## Ag2HgSnSeS3 [Cm], holes
r2SCAN + SOC results
remark: The undoped crystal's own electrons and holes change the coefficient by 10 μV/K or more up to 10¹⁸ per cm³ at 300 K, up to 10¹⁹ at 600 K and up to 10²⁰ at 900 K, and the second set's often at heavier doping and lower temperature too. Those values, of which some even have their sign reversed, hang on the gap, and on giving electrons and holes the same relaxation time. r2SCAN usually makes a gap too narrow. HSE06 gives these bands a gap of 0.83 eV
Seebeck coefficient at 300 K (doping 1e+18 per cm³): 480 μV/K
Seebeck coefficient at 300 K (doping 1e+19 per cm³): 318 μV/K
Seebeck coefficient at 300 K (doping 1e+20 per cm³): 162 μV/K
Seebeck coefficient at 300 K (doping 1e+21 per cm³): 79 μV/K

## ordered ZnTe0.5Se0.5 [P-4m2], electrons
HSE06 + SOC results
Seebeck coefficient at 300 K (doping 1e+18 per cm³): -244 μV/K
Seebeck coefficient at 300 K (doping 1e+19 per cm³): -88 μV/K
Seebeck coefficient at 300 K (doping 1e+20 per cm³): -25 μV/K

## GaSbS3 [Pnma], electrons
r2SCAN + SOC results
Seebeck coefficient at 300 K (doping 1e+18 per cm³): -453 μV/K
Seebeck coefficient at 300 K (doping 1e+19 per cm³): -259 μV/K
Seebeck coefficient at 300 K (doping 1e+20 per cm³): -99 μV/K
Seebeck coefficient at 300 K (doping 1e+21 per cm³): -30 μV/K

## CaTiF6 [Fm-3m], holes
HSE06 + SOC results
remark: The holes are so heavy that they may hop rather than move in bands, which the calculation assumes
Seebeck coefficient at 300 K (doping 1e+18 per cm³): 836 μV/K
Seebeck coefficient at 300 K (doping 1e+19 per cm³): 638 μV/K
Seebeck coefficient at 300 K (doping 1e+20 per cm³): 440 μV/K
Seebeck coefficient at 300 K (doping 1e+21 per cm³): 241 μV/K

## benitoite-type BaTiSi3O9, holes
HSE06 + SOC results
Seebeck coefficient at 300 K (doping 1e+18 per cm³): 693 μV/K
Seebeck coefficient at 300 K (doping 1e+19 per cm³): 495 μV/K
Seebeck coefficient at 300 K (doping 1e+20 per cm³): 296 μV/K
Seebeck coefficient at 300 K (doping 1e+21 per cm³): 106 μV/K

## icosahedral boron arsenide (B6As), holes
HSE06 + SOC results
Seebeck coefficient at 300 K (doping 1e+18 per cm³): 422 μV/K
Seebeck coefficient at 300 K (doping 1e+19 per cm³): 231 μV/K
Seebeck coefficient at 300 K (doping 1e+20 per cm³): 91 μV/K
Seebeck coefficient at 300 K (doping 1e+21 per cm³): 101 μV/K

## Sr2BiAlS5 [Cmc2_1], electrons
HSE06 + SOC results
Seebeck coefficient at 300 K (doping 1e+18 per cm³): -556 μV/K
Seebeck coefficient at 300 K (doping 1e+19 per cm³): -359 μV/K
Seebeck coefficient at 300 K (doping 1e+20 per cm³): -173 μV/K
Seebeck coefficient at 300 K (doping 1e+21 per cm³): -34 μV/K

## Ac2O3 [P-3m1], holes
r2SCAN + SOC results
Seebeck coefficient at 300 K (doping 1e+18 per cm³): 742 μV/K
Seebeck coefficient at 300 K (doping 1e+19 per cm³): 544 μV/K
Seebeck coefficient at 300 K (doping 1e+20 per cm³): 347 μV/K
Seebeck coefficient at 300 K (doping 1e+21 per cm³): 159 μV/K

## ordered LiTa0.75Nb0.25O3 [R3], electrons
r2SCAN + SOC results
Seebeck coefficient at 300 K (doping 1e+18 per cm³): -709 μV/K
Seebeck coefficient at 300 K (doping 1e+19 per cm³): -511 μV/K
Seebeck coefficient at 300 K (doping 1e+20 per cm³): -315 μV/K
Seebeck coefficient at 300 K (doping 1e+21 per cm³): -134 μV/K

## Al2SiO [I-42d], electrons
HSE06 + SOC results
Seebeck coefficient at 300 K (doping 1e+18 per cm³): 21 μV/K
Seebeck coefficient at 300 K (doping 1e+19 per cm³): 16 μV/K
Seebeck coefficient at 300 K (doping 1e+20 per cm³): -36 μV/K

## RbIn3Cr2O8(OH)6 [R-3m], holes
HSE06 + SOC results
Seebeck coefficient at 300 K (doping 1e+18 per cm³): 573 μV/K
Seebeck coefficient at 300 K (doping 1e+19 per cm³): 375 μV/K
Seebeck coefficient at 300 K (doping 1e+20 per cm³): 182 μV/K
Seebeck coefficient at 300 K (doping 1e+21 per cm³): 20 μV/K

## RbAu(SO4)2 [P-1], holes
r2SCAN + SOC results
Seebeck coefficient at 300 K (doping 1e+18 per cm³): 675 μV/K
Seebeck coefficient at 300 K (doping 1e+19 per cm³): 477 μV/K
Seebeck coefficient at 300 K (doping 1e+20 per cm³): 283 μV/K
Seebeck coefficient at 300 K (doping 1e+21 per cm³): 110 μV/K